Formula  Space group  Functional  κ_lat along the a axis at 300 K from the phonon Boltzmann equation in r2SCAN [W/(m·K)]  κL along b at 300 K (r2SCAN, phonon BTE) [W/(m·K)]  κL along c at 300 K (r2SCAN-BTE) [W/(m·K)]  Cutoff MFP giving half of the total lattice thermal conductivity at 300 K by the BTE with the r2SCAN meta-GGA [nm]  Isotropic average of the lattice thermal conductivity tensor at 300 K without isotopic disorder (phonon Boltzmann equation, r2SCAN meta-GGA) [W/(m·K)]  Four-phonon scattering fraction for heat-carrying modes at 300 K from the Boltzmann transport equation with r2SCAN [%]
BiScO₄  P2/c, monoclinic  r²SCAN+rVV10  11.87  10.23  12.56  81.6  11.56  3.0
NdPdBi  F-43m, cubic  DFT (r2SCAN)  4.74  4.74  4.74  28.0  4.80  9.7